Formula	Symmetry	System	Method	Result
RuNiAl2	P4/mmm	-	DFT (PBEsol)	electronic density of states near the Fermi level (within about 0.2 eV) 0.355 states/eV per atom; average band velocity magnitude at EF 5.287 10⁵ m/s; Hill shear modulus 108.8 GPa; E_VRH 274.5 GPa; c11 303.4 GPa; c12 139.9 GPa
C1 N1 Ti2	P4/mmm	-	r2SCAN meta-GGA	electronic density of states near the Fermi level (within about 0.2 eV) 0.302 states/eV per atom; average band velocity magnitude at EF 6.280 10⁵ m/s
rock-salt SnAs	Fm-3m	uniaxial ε_[001] = +2%, ε⊥ = 0	r2SCAN meta-GGA	electronic density of states near the Fermi level (within about 0.2 eV) 0.313 states/eV per atom; average band velocity magnitude at EF 14.89 10⁵ m/s; direction-averaged Drude plasma frequency 8.693 eV; in-plane Drude plasma frequency 8.790 eV; intraband plasma frequency ωp (E ∥ c) 8.495 eV; directionally averaged resistivity–mean free path product 9.687 10⁻¹⁶ Ω m²
Co2 Si2 Zr1	I4/mmm	-	rev-vdW-DF2	electronic density of states near the Fermi level (within about 0.2 eV) 0.509 states/eV per atom
tetragonal MoB	-	-	r2SCAN meta-GGA	electronic density of states near the Fermi level (within about 0.2 eV) 0.314 states/eV per atom
Ni3 Sn4	C2/m	(001) face, film thickness 10.2 Å	DFT-LDA	electronic density of states near the Fermi level (within about 0.2 eV) 0.635 states/eV per atom
rock-salt ScS	Fm-3m	+2.25% uniaxial strain along [110], other dimensions held	r2SCAN meta-GGA	electronic density of states near the Fermi level (within about 0.2 eV) 0.530 states/eV per atom; average band velocity magnitude at EF 7.217 10⁵ m/s; elastic strain energy 5.044 meV atom⁻¹; longitudinal stress in uniaxial tension (+) or compression (−) 3.930 GPa
Co1 Ni1 Si2	P4/mmm	with the lattice vectors of RuCoSi2	vdW-DF	electronic density of states near the Fermi level (within about 0.2 eV) 0.705 states/eV per atom; average band velocity magnitude at EF 3.524 10⁵ m/s